DFT results

We ran GFN1-xTB (tight binding) on Si4C3Ge (#25) and found that its unit cell volume (8 atoms) is 116.6 Å³.
We ran SG4 on Sr3CaS3O (#123) and found that its volume of the conventional unit cell is 190.5 Å³ and its number of formula units Z is 1.
We ran DFT-PBEsol on alpha-CsCl and found that its unit-cell volume (2 atoms) is 67.46 Å³ and its volume per atom is 33.73 Å³.
We ran DFT-HSE06 on Gd2Si2O7 (#12) and found that its volume of the unit cell (Z = 2) is 296.6 Å³.